Calculated properties

## gadolinium iron oxide Gd3FeO6 in Cmc2_1, orthorhombic
r²SCAN+U results
elastic constant C44: 52.4 GPa
elastic constant C55: 47.1 GPa
elastic constant C66: 47.1 GPa